Task: estimate the rev-vdW-DF2 result for TiPtSe2Te2 in P3m1, #156.
Answer: unit cell volume 144.8 Å³ and number of formula units Z 1

Q: What does r2SCAN+U give for Na4FeO2F3 in P-3m1, #164?
A: The cell volume is 226.0 Å³ and the number of atoms in the cell is 20.

Task: estimate the EAM (force field) result for face-centered cubic titanium.
Answer: volume of the conventional unit cell 71.72 Å³ and number of atoms in the cell 4

Q: What does PET-OMATPES (a learned potential that was trained on r2SCAN), at its own relaxed structure and not DFT's give for lithium metaborate (LiBO2) in P21/c, #14?
A: The cell volume V (16 atoms) is 144.6 Å³.

Task: estimate the PBEsol result for Nb6Mo in C2/m, #12.
Answer: volume of the unit cell 240.1 Å³ and number of atoms in the cell 14

Task: estimate the PBE result for IrWO5 in Pm, #6.
Answer: unit cell volume (Z = 1) 93.87 Å³

Task: estimate the r2SCAN result for Na3O(NO2) in Cmm2, #35.
Answer: cell volume V (14 atoms) 185.2 Å³

Task: estimate the BEEF-vdW result for In2PSb in I-42d, #122.
Answer: unit cell volume 505.9 Å³ and number of atoms in the cell 16

Task: estimate the r2SCAN+rVV10 result for Ba3SiO5 in I4/mcm.
Answer: cell volume V (36 atoms) 591.5 Å³ and volume per atom 16.43 Å³

Q: What does r2SCAN give for Mo2PtCu in Pmm2, #25?
A: The unit-cell volume (4 atoms) is 57.80 Å³.

Task: estimate the r2SCAN result for Ba2ZnN2 in I4/mmm, #139.
Answer: unit cell volume 225.0 Å³ and number of formula units Z 2

Q: What does PBE+D3(BJ) give for potassium chloride (KCl) in Pm-3m, #221?
A: The unit cell volume is 53.02 Å³, the number of atoms in the cell is 2 and the volume per atom is 26.51 Å³.